Mg8Rh5 (Fd-3m), (100) surface / r2SCAN / surface energy per unit area: 1.32 J/m2
Cu<sub>6</sub>Sn<sub>4</sub>Si<sub>6</sub>P<sub>12</sub>S (211) surface (I-43m) / r2SCAN (remark: may be polar) / surface energy per unit area: 0.87 J/m2
La<sub>2</sub>MoO<sub>6</sub> (11-21) surface (P-3m1) / r2SCAN (remark: perhaps lowered by a distortion) / surface energy per unit area: 0.77 J/m2
CsCuMoS4 (I-4), (310) surface / r2SCAN (remark: may be polar) / surface energy per unit area: 0.20 J/m2
Ca<sub>3</sub>Cu<sub>4</sub>Al<sub>2</sub> (001) surface (C2/m), Ca termination above Cu / r2SCAN / surface energy per unit area: 0.85 J/m2
BeS<sub>3</sub> (321) surface (I-43m) / r2SCAN (remark: perhaps lowered by a distortion) / surface energy per unit area: 0.31 J/m2
Pt<sub>7</sub>Ni<sub>2</sub> (11-20) surface (P-31m), 4.7 Å film / r2SCAN / surface energy per unit area: 2.01 J/m2
MgCd3Te4 (Amm2), (100) surface / r2SCAN / surface energy per unit area: 0.30 J/m2
FeCo<sub>2</sub>Al<sub>3</sub> (103) surface (P4/mmm), FeCo<sub>2</sub>Al<sub>3</sub> termination above FeCo<sub>2</sub>Al<sub>3</sub> / r2SCAN / surface energy per unit area: 2.23 J/m2
W<sub>3</sub>Al<sub>8</sub> (401) surface (C2/m), W<sub>3</sub>Al<sub>8</sub> termination above W<sub>3</sub>Al<sub>8</sub> / r2SCAN / surface energy per unit area: 2.29 J/m2
Rb₂PdI₆ (rubidium hexaiodopalladate(IV)) (I4/m, No. 87), (101)-oriented surface, slab thickness = 12.7 Å / SevenNet-0 (machine-learned potential) (remark: doubtful) / surface energy per unit area: 0.03 J/m2
HgCdSeS (Cc), (22-3) surface / r2SCAN / surface energy per unit area: 0.31 J/m2
NbPtAl (Cmcm), (130) surface / r2SCAN / surface energy per unit area: 2.12 J/m2
Ba<sub>4</sub>InIr<sub>3</sub>O<sub>12</sub> (001) surface (C2/m), half a layer of In termination above O / r2SCAN / surface energy per unit area: 1.09 J/m2
Ni<sub>8</sub>ZnSi<sub>2</sub> (001) surface (Immm), 5.3 Å film / HSE06 (remark: doubtful: it includes the strain energy of another functional's geometry) / surface energy per unit area: 1.66 J/m2
PdCu3Al8 (Pm-3m), (111) surface / r2SCAN / surface energy per unit area: 1.39 J/m2
Pd<sub>20</sub>Te<sub>7</sub> (02-21) surface (R-3) / r²SCAN+rVV10 / surface energy per unit area: 1.19 J/m2
Sc5Rh4Sn (P4/mmm), (110) surface, 4.4 Å film / PBEsol / surface energy per unit area: 1.49 J/m2
BeGaAsTe (P3m1), (11-21) surface / r²SCAN+rVV10 / surface energy per unit area: 0.77 J/m2
TaNiRh (I4mm), (103) surface, no spin / r2SCAN / surface energy per unit area: 2.56 J/m2
ZrMnNi<sub>4</sub> (111) surface (F-43m) / r2SCAN / surface energy per unit area: 2.27 J/m2
TaW (110) surface (Cmmm), half a layer of W termination above Ta / r2SCAN / surface energy per unit area: 3.35 J/m2
Rh<sub>3</sub>Co<sub>7</sub> (110) surface (Amm2), 3.9 Å film / r2SCAN / surface energy per unit area: 2.35 J/m2
VO (P63/mmc), (10-12) surface / r2SCAN / surface energy per unit area: 1.92 J/m2
CrGa<sub>2</sub>Sb<sub>2</sub> (010) surface (Ibam), 17.5 Å film / optB86b-vdW (remark: doubtful: it includes the strain energy of another functional's geometry) / surface energy per unit area: 0.56 J/m2
ordered CuGaSe<sub>1.5</sub>S<sub>0.5</sub> (20-1) surface (C2) / r²SCAN+rVV10 / surface energy per unit area: 0.64 J/m2
Pb<sub>2</sub>OSe (10-2) surface (P2<sub>1</sub>/m) / r2SCAN / surface energy per unit area: 0.15 J/m2
orthorhombic ErMnO<sub>3</sub> (301) surface / r2SCAN (remark: may be polar) / surface energy per unit area: 1.39 J/m2
Rh2WO6 (P42/mnm), (100) surface / r2SCAN / surface energy per unit area: 1.59 J/m2
Na<sub>5</sub>WSbSe<sub>8</sub> (001) surface (P-4) / r²SCAN+rVV10 (remark: may be polar) / surface energy per unit area: 0.37 J/m2
chalcopyrite MgSnP<sub>2</sub> (103) surface / r²SCAN+rVV10 / surface energy per unit area: 0.97 J/m2
cubic GeTe (210) surface (Fm-3m) / r2SCAN (remark: perhaps lowered by a distortion) / surface energy per unit area: 0.23 J/m2